Task: estimate the r2SCAN+rVV10 result for Fr5InCl6 (C2/m).
Answer: mean Bader charge (Fr) 0.86 e, mean Bader charge (In) 0.78 e and mean Bader charge (Cl) -0.85 e

Q: What does r2SCAN+U give for RbBaCrO4 (rubidium barium chromium oxide) (#62)?
A: The mean Bader charge (Rb) is 0.85 e, the mean Bader charge (Ba) is 1.64 e, the mean Bader charge (Cr) is 2.05 e and the mean Bader charge (O) is -1.13 e.